RuCoAl2 (P4/mmm, #123) by PBEsol -> density 7.206 g/cm³, mean distance to the nearest neighbour 2.521 Å, lattice constant a 4.091 Å, lattice constant c 2.945 Å, mean distance from the Ru site to its 8 nearest neighbours 2.521 Å